Crystal	Symmetry	Case	Functional	r2SCAN E_ads(H2, molecular) [eV]
RhCu2SiS4 (101) surface	I-42m	-	r2SCAN	-0.36
tetragonal LaVO4	I41/amd	(100) surface	r2SCAN	-0.11
ZrPtAu2	Pmmn	(001) surface	r2SCAN	-0.23